Simulation summary

Compound	Symmetry	System	Method	Lattice thermal conductivity in its best direction at 300 K by the Boltzmann equation in r2SCAN [W/(m K)]	Mean lattice thermal conductivity with one isotope of each element at 300 K by the Boltzmann equation in r2SCAN [W/(m K)]	Share of the heat-carrying phonons' scattering that is by four-phonon collisions at 300 K by the Boltzmann equation in r2SCAN [%]	Free path beyond which half of the heat is carried at 300 K by the Boltzmann equation in r2SCAN [nm]	Lattice thermal conductivity along a at 300 K by the Boltzmann equation in r2SCAN [W/(m K)]	Lattice thermal conductivity along b at 300 K by the Boltzmann equation in r2SCAN [W/(m K)]
orthorhombic ThRu2P2	#62	temperature: 300	DFT (r2SCAN)	10.95	8.96	2.0	83.0	8.30	10.95